First-principles data

r²SCAN+DMFT at 600 K with a fixed double counting predicts that Zr2Fe3Al in P63/mmc (double counting: fixed, kelvin: 600) has a magnetic-ion share of the DMFT DOS at the gap edge where that share is smaller (0 if gapless or if a wide band sets the gap) of 0.00 %.